Calculated properties

compound & symmetry & system & theory & remark & mean Fermi velocity ⟨v$_{F}$⟩ [10⁵ m/s] \\
\hline
Ni$_{2}$CuGa & P4/mmm & +4.5% shear deformation between [110] and [001] & HSE06 & doubtful & 5.618 \\